Simulation summary

1. TbTiVN4 [No. 33]: DFT (r2SCAN) unit cell volume (28 atoms) 372.7 Å³, volume per atom 13.31 Å³
2. YPdAs [No. 62]: DFT (PBEsol) unit cell volume (Z = 4) 223.0 Å³
3. K2CoO3 [No. 64]: DFT (r2SCAN) unit cell volume (Z = 8) 810.7 Å³
4. Np2ZrS6 [No. 12]: r²SCAN+rVV10 unit cell volume 427.9 Å³, number of formula units Z 2, volume per atom 23.77 Å³
5. Ta6Nb3Tl3N4 [No. 193]: DFT (PBEsol) unit cell volume 984.3 Å³, number of atoms in the cell 64
6. ScMnGe [No. 189]: DFT (r2SCAN) unit cell volume (9 atoms) 155.3 Å³
7. Pb3In2Cl8 [C2/m]: r²SCAN+rVV10 unit cell volume (26 atoms) 887.4 Å³
8. SrBaSb [No. 139]: PET-OMat-S (machine-learned potential) unit cell volume 487.2 Å³, number of formula units Z 4
9. InGaTe2 [P3m1]: HSE06+D3(BJ) unit cell volume 248.8 Å³, number of atoms in the cell 8
10. L12 LiAl3: DFT (r2SCAN) unit cell volume (4 atoms) 64.04 Å³
11. Ni3TiTe5 [No. 2]: r²SCAN+rVV10 unit cell volume 1226 Å³, number of atoms in the cell 54
12. In3Al2AsSb4 [No. 119]: hybrid DFT (HSE06) unit cell volume 623.6 Å³, number of formula units Z 2